DFT results

Li2PbIrO6 in R3 by r2SCAN meta-GGA => volume 10.8 Å³/atom
PbTe$_{2}$ in I4/mcm by r2SCAN+rVV10 => volume 33.0 Å³/atom
Ca4ZnSn2 in R-3m by PET-OMat-S (machine-learned potential) => volume 31.0 Å³/atom
UZr$_{5}$C$_{6}$ in C2/m by r2SCAN meta-GGA => volume 13.5 Å³/atom
LaYZn2As2O2 in P4mm, 1 + 1 superlattice by LDA+U => volume 17.1 Å³/atom
Co$_{3}$O$_{2}$F$_{4}$ in P-1 by r2SCAN+U => volume 11.0 Å³/atom
B$_{4}$BiAsSb$_{2}$ in Amm2 by HSE06 hybrid DFT => volume 17.3 Å³/atom
Mg$_{2}$MnPuO$_{6}$ in R3 by r2SCAN+U => volume 11.2 Å³/atom